DFT results

ZnGaON [Pca21]
functional: r2SCAN
spontaneous polarisation: 109 μC/cm2
ferroelectric switching barrier (upper bound): 167 meV/atom
upper bound on the polar well depth: 167 meV/atom
upper bound on the theoretical polarization switching field: 36.7 MV/cm
total-energy difference E(nonpolar reference) − E(polar): 167 meV/atom